{"compound": "Ag2GeTe3", "space_group": "Cc", "method": "r2SCAN+rVV10 shifted to the HSE06 gap", "zero-frequency electronic refractive index": 3.87, "ion-clamped dielectric constant": 15.0, "n(589 nm)": 3.04, "optical birefringence (λ → ∞)": 0.313, "birefringence at a wavelength of 589 nm": 0.306, "photon energy at which the direct absorption coefficient reaches 1 μm⁻¹ [eV]": 0.51}
{"compound": "Li(N2H4)(BH4)", "space_group": "Cc", "method": "r2SCAN+rVV10 shifted to the HSE06 gap", "zero-frequency electronic refractive index": 1.56, "ion-clamped dielectric constant": 2.42, "n(589 nm)": 1.57, "optical birefringence (λ → ∞)": 0.018, "birefringence at a wavelength of 589 nm": 0.019, "Abbe number V_d": 57}
{"compound": "ZrAgRbSe3", "space_group": "P2_1/m", "method": "r2SCAN+rVV10 shifted to the HSE06 gap", "zero-frequency electronic refractive index": 2.66, "ion-clamped dielectric constant": 7.10, "n(589 nm)": 3.17, "optical birefringence (λ → ∞)": 0.287, "birefringence at a wavelength of 589 nm": 0.741, "photon energy at which the direct absorption coefficient reaches 1 μm⁻¹ [eV]": 1.61}
{"compound": "GdLiRb2F6", "space_group": "Fm-3m", "method": "r2SCAN shifted to the HSE06 gap", "zero-frequency electronic refractive index": 1.47, "ion-clamped dielectric constant": 2.17, "n(589 nm)": 1.48, "Abbe number V_d": 100, "photon energy at which the direct absorption coefficient reaches 1 μm⁻¹ [eV]": 9.04, "computed absorption threshold measured from the band-gap energy [eV]": 0.15}